Computed values

Task: estimate the r2SCAN + spin-orbit coupling result for p-type carriers in Sr3MgPtO6 (space group R-3c) (remark: The holes are so heavy that they may hop rather than move in bands, which the calculation assumes).
Answer: peak τ-scaled power factor σS²/τ at 300 K 7.5 ×10¹⁰ W/(m K² s), peak τ-scaled power factor σS²/τ at 600 K 6.1 ×10¹⁰ W/(m K² s) and peak τ-scaled power factor σS²/τ at 900 K 4.9 ×10¹⁰ W/(m K² s)